DFT results

orthorhombic VInO₄, +0.75% equibiaxial strain in (100) | r2SCAN meta-GGA | distance from O to its farthest first-shell neighbor 1.773 angstrom | (100) out-of-plane strain -0.502 %
TiHfPb₂O₆ (space group Imm2), external pressure of 4 GPa | DFT (PBEsol) | distance from O to its farthest first-shell neighbor 2.091 angstrom | volume strain ε_V -3.200 %